{"compound": "GaAl2NP2", "space_group": "I-4m2", "method": "MACE-MPA-0 (machine-learned potential)", "volume of the unit cell (12 atoms) [Å³]": 199.0, "volume per atom [Å³]": 16.59}
{"compound": "Sr4SbPBr2", "space_group": "I-4m2", "method": "r2SCAN", "conventional cell volume [Å³]": 548.1, "number of atoms in the cell": 16}
{"compound": "Ti4Ru5Sn", "space_group": "P4/mmm", "method": "r2SCAN", "cell volume [Å³]": 147.9, "number of formula units Z": 1}
{"compound": "CaMgAgAu4", "space_group": "I-4m2", "method": "HSE06", "cell volume V [Å³]": 276.4, "number of atoms in the cell": 14}
{"compound": "Sr3Zn2Bi4", "space_group": "C2/m", "method": "r2SCAN+rVV10", "volume of the unit cell [Å³]": 562.1, "number of atoms in the cell": 18}
{"compound": "Y6O5F8", "space_group": "C222", "method": "r2SCAN", "conventional cell volume [Å³]": 514.9, "number of atoms in the cell": 38, "volume per atom [Å³]": 13.55}
{"compound": "gamma-Ge3N4", "space_group": "Fd-3m", "method": "PET-OMat-S+D3(BJ) (machine-learned potential)", "unit cell volume (56 atoms) [Å³]": 561.4}
{"compound": "delta-HAlO2", "space_group": "Pmn2_1", "method": "MACE-MPA-0 (machine-learned potential)", "volume of the conventional unit cell [Å³]": 58.35, "number of formula units Z": 2}
{"compound": "HfTa3Si4", "space_group": "Pm", "method": "PBE", "volume of the conventional unit cell [Å³]": 127.0, "number of formula units Z": 1}
{"compound": "La21Fe8C12Bi7", "space_group": "Fm-3m", "method": "r2SCAN", "cell volume (Z = 4) [Å³]": 4614}
{"compound": "NbRuS4", "space_group": "P-1", "method": "r2SCAN+rVV10", "volume of the conventional unit cell [Å³]": 1236, "number of formula units Z": 12}
{"compound": "CrFeTe2", "space_group": "P-3m1", "method": "SevenNet-0 (machine-learned potential)", "cell volume [Å³]": 80.94, "number of formula units Z": 1}
{"compound": "Rh5Al3", "space_group": "Cmmm", "method": "PBEsol", "conventional cell volume [Å³]": 214.4, "number of formula units Z": 2}
{"compound": "Ta5Al6", "space_group": "Cmmm", "method": "r2SCAN", "unit cell volume [Å³]": 360.9, "number of formula units Z": 2}
{"compound": "TiTa2O6", "space_group": "C2/m", "method": "r2SCAN+U", "cell volume V (Z = 4) [Å³]": 414.7}
{"compound": "CoPd2Ni", "space_group": "Cmmm", "method": "PBE", "cell volume (Z = 2) [Å³]": 106.3, "volume per atom [Å³]": 13.28}
{"compound": "Ti3Au", "space_group": "Cmcm", "method": "r2SCAN", "cell volume [Å³]": 269.4, "number of atoms in the cell": 16}
{"compound": "Mg3Zn4Te7", "space_group": "R3m", "method": "PBEsol", "unit cell volume (hexagonal axes) [Å³]": 1266, "number of formula units Z": 3}
{"compound": "AuGa2", "space_group": "I4/mcm", "method": "PBE", "unit cell volume (12 atoms) [Å³]": 224.4}
{"compound": "Cu2S", "space_group": "P4_32_12", "method": "HSE06", "volume of the conventional unit cell [Å³]": 181.3, "number of atoms in the cell": 12}
{"compound": "As3PTe6", "space_group": "Pm", "method": "rVV10", "cell volume [Å³]": 295.8, "number of atoms in the cell": 10, "volume per atom [Å³]": 29.58}
{"compound": "Zr4AuIn3", "space_group": "P4/mmm", "method": "PBEsol", "cell volume V (Z = 1) [Å³]": 165.3}
{"compound": "HgBr", "space_group": "I4/mmm", "method": "HSE06+D3", "unit-cell volume (8 atoms) [Å³]": 236.9}
{"compound": "RbTlZn2Sb2", "space_group": "P-3m1", "method": "r2SCAN", "unit cell volume [Å³]": 189.6, "number of formula units Z": 1}